r2SCAN+rVV10 gives a (0 1 0)-oriented surface of Ti2VFe6AlSi2 [Immm] a surface semilocal ionisation energy of 4.54 eV and a surface semilocal electron affinity of 3.93 eV. r²SCAN gives a (1 0 0)-oriented surface of Sr3Al2O6 [I4/mmm] a surface semilocal ionisation energy of 3.94 eV and a surface semilocal electron affinity of 1.27 eV.